DFT results

Ga₃CuO₅ (space group P2₁/m)
functional: r2SCAN+U+rVV10
density: 6.09 g/cm³
energy above competing phases: 21 meV/atom